FeBa3F9 (Pnma); r2SCAN+U; unit cell volume: 860.1 Å³; number of formula units Z: 4
AlPdO2 (R-3m); r²SCAN; unit cell volume (hexagonal axes): 124.3 Å³; number of atoms in the cell: 12; volume per atom: 10.36 Å³
CuLiRb2Te2 (P-4m2); r2SCAN+rVV10; unit cell volume (6 atoms): 178.7 Å³
RbPtS2O8 (P-1); r²SCAN; unit cell volume (Z = 1): 177.8 Å³